DFT results

With r2SCAN+rVV10, we obtain for Ge$_{15}$Te$_{85}$ glass (remark: a learned potential made the glass) a mass density of 5.548 g cm⁻³, a modulus of elasticity of 19.242 GPa, a mean coordination number (MCN) of 2.437, an average distance between bonded atoms of 2.746 angstrom and a formation energy per atom of 0.093 eV per atom.
With r2SCAN, we obtain for La$_{3}$Rh$_{2}$Au$_{2}$Ge$_{4}$ (Immm, #71) a ρ of 9.21 g cm⁻³.
With r2SCANh, we obtain for Sr$_{15}$NiGe$_{16}$O$_{48}$ (Imm2, #44) a ρ of 6.31 g cm⁻³ and a formation energy with respect to competing phases of 105 meV per atom.
Experiment gives BiPO4 (P21/m) a density of 6.323 g/cm³. Calculations on monazite-type BiPO4 (P21/c) with r2SCAN+rVV10 yield a ρ of 6.89 g cm⁻³, a formation energy with respect to competing phases of -105 meV per atom and a cohesive energy (E$_{coh}$) of 5.04 eV per atom.
Measurements on Ta (bcc, Im-3m) find a cohesive energy of 8.1 eV per atom. Measurements on Ta (cubic, Im-3m) find a density of 16.6 g/cm³. With r2SCAN, we obtain for A15 tantalum metal a ρ of 16.25 g cm⁻³, a cohesive energy (E$_{coh}$) of 7.94 eV per atom and a DOS at the Fermi level of 0.48 per eV per atom.
In the lab, CuInSnSe4 (tetragonal) shows a density of 5.7 g/cm³ (experimental). With r2SCAN+rVV10, we obtain for CuInSnSe4 (I-4) a ρ of 5.52 g cm⁻³, a formation energy with respect to competing phases of 14 meV per atom and a cohesive energy (E$_{coh}$) of 3.49 eV per atom.
Calculations on Al$_{0.57}$Ca$_{0.43}$O$_{1.285}$ glass with r2SCAN+rVV10 (remark: a learned potential made the glass) yield a mass density of 2.932 g cm⁻³, a modulus of elasticity of 96.080 GPa, an average cation CN of 4.942, an average distance between bonded atoms of 2.094 angstrom and a formation energy per atom of -3.276 eV per atom.
Calculations on Sc$_{2}$AsS (Pnma, #62) with r2SCAN yield a ρ of 4.15 g cm⁻³, a formation energy with respect to competing phases of 53 meV per atom, a cohesive energy (E$_{coh}$) of 5.30 eV per atom and a DOS at the Fermi level of 0.40 per eV per atom.
With r2SCAN+U, we obtain for NiMn$_{2}$O$_{6}$ (P-31m, #162) a ρ of 5.16 g cm⁻³.
With r2SCAN+rVV10, we obtain for FeGeS$_{2}$ (P-1, #2) a ρ of 4.99 g cm⁻³, a formation energy with respect to competing phases of 128 meV per atom, a cohesive energy (E$_{coh}$) of 4.09 eV per atom and a DOS at the Fermi level of 0.17 per eV per atom.
Calculations on potassium iron(III) pyrophosphate (P2$_{1}$/c, #14) with r2SCAN+U yield a ρ of 3.05 g cm⁻³.
With r2SCAN+rVV10, we obtain for Ca$_{0.5}$Si$_{0.5}$O$_{x}$N$_{y}$ glass (N/(N+O) = 0.48) (remark: a learned potential made the glass) a mass density of 2.993 g cm⁻³, a modulus of elasticity of 107.478 GPa, an average cation CN of 5.022, an average distance between bonded atoms of 2.145 angstrom and a formation energy per atom of -2.284 eV per atom.
With r2SCAN, we obtain for Sr2CuGa7 (P4mm) a ρ of 5.96 g cm⁻³, a formation energy with respect to competing phases of 2 meV per atom, a cohesive energy (E$_{coh}$) of 3.19 eV per atom and a DOS at the Fermi level of 0.33 per eV per atom.
With PBEsol, we obtain for Sc$_{3}$B$_{3}$N (P-3m1, #164) a ρ of 3.83 g cm⁻³, a formation energy with respect to competing phases of 35 meV per atom and a DOS at the Fermi level of 0.40 per eV per atom.
With r2SCAN+rVV10, we obtain for amorphous In61Ga39 oxide (remark: a learned potential made the glass) a mass density of 6.34 g cm⁻³.
With r2SCAN, we obtain for cubic antiperovskite Ni$_{3}$CuN a ρ of 8.30 g cm⁻³, a formation energy with respect to competing phases of -16 meV per atom, a cohesive energy (E$_{coh}$) of 4.55 eV per atom and a DOS at the Fermi level of 0.65 per eV per atom.
Experimentally, Cu2HgSnSe4 (tetragonal, I-42m) has a density of 6.45 g/cm³ (experimental density). Calculations on Cu$_{2}$HgSnSe$_{4}$ (P-42m, #111) with r2SCAN+rVV10 yield a ρ of 6.50 g cm⁻³, a formation energy with respect to competing phases of 17 meV per atom, a cohesive energy (E$_{coh}$) of 3.20 eV per atom and a DOS at the Fermi level of 0.07 per eV per atom.
Calculations on MnInSi (P2$_{1}$, #4) with r2SCAN yield a ρ of 6.50 g cm⁻³, a cohesive energy (E$_{coh}$) of 3.62 eV per atom and a DOS at the Fermi level of 0.34 per eV per atom.
Measurements on Ce3Al (P63/mmc) find a density of 6.342 g/cm³ (hexagonal, X-ray density). Calculations on alpha-Ce$_{3}$Al with r2SCAN yield a ρ of 7.03 g cm⁻³, a formation energy with respect to competing phases of 17 meV per atom, a cohesive energy (E$_{coh}$) of 4.09 eV per atom and a DOS at the Fermi level of 1.79 per eV per atom.
Calculations on Hf$_{3}$TcAl$_{2}$ (P-3m1, #164) with r2SCAN yield a ρ of 10.56 g cm⁻³, a cohesive energy (E$_{coh}$) of 5.83 eV per atom and a DOS at the Fermi level of 0.695 per eV per atom.
Calculations on La3RhAu (Cmcm) with r2SCAN (remark: elastically unstable) yield a ρ of 7.91 g cm⁻³.
Calculations on amorphous Al77Si17Ca6 oxide with r2SCAN+rVV10 (remark: a learned potential made the glass) yield a mass density of 3.014 g cm⁻³, a modulus of elasticity of 132.810 GPa, an average cation CN of 4.577, an average distance between bonded atoms of 1.830 angstrom and a formation energy per atom of -3.180 eV per atom.
Measurements on As2S3 (orpiment, P21/c) find a density of 3.49 g/cm³ (from X-ray cell). With r2SCAN+D3(BJ), we obtain for As2S3 (C2/m) a ρ of 3.783 g cm⁻³, a mean distance to the closest neighbouring atom of 2.314 angstrom, a lattice parameter a of 13.33 angstrom, a lattice constant b of 3.551 angstrom, a cell parameter along the c axis of 9.168 angstrom and a lattice angle β of the conventional cell of 95.62 °.
With PBEsol, we obtain for Mg$_{2}$NiAl$_{3}$ (P6$_{3}$/mmc, #194) a ρ of 3.23 g cm⁻³, a formation energy with respect to competing phases of 40 meV per atom and a DOS at the Fermi level of 0.32 per eV per atom.